Q: What does r2SCAN meta-GGA give for Pd2CuGa (space group Fm-3m)?
A: The nearest-neighbour Pd–Cu distance is 2.61 Å and the nearest-neighbour Pd–Ga distance is 2.61 Å.

Task: estimate the r2SCAN+rVV10 result for BaPbIn2Br6 (space group R3).
Answer: electron effective mass mn* (density of states) 1.1 m₀, Nc at room temperature 2.9e+19 per cm³, energy separation to the next conduction band 0.93 eV, hole effective mass mp* 1.9 m₀, hole DOS effective mass 2.1 m₀ and 300 K effective density of valence-band states NV 7.6e+19 per cm³

Q: What does r2SCAN meta-GGA give for TbMoB4 (space group Pbam) (at 600 K)?
A: The 50% quantile of the κL-weighted phonon frequency distribution is 87 1/cm and the 90% quantile of the κL-weighted phonon frequency distribution is 189 1/cm.

Task: estimate the r2SCAN with HSE06 band edges result for interstitial O in wolframite-type ScTaO4 (space group P2/c).
Answer: (3+/2+) defect level below the bottom of the conduction band 5.26 eV, (2+/+) defect level above the top of the valence band 0.79 eV, (2+/+) defect level below the bottom of the conduction band 5.01 eV, (+/0) defect level above the top of the valence band 1.13 eV and (+/0) defect level below the bottom of the conduction band 4.68 eV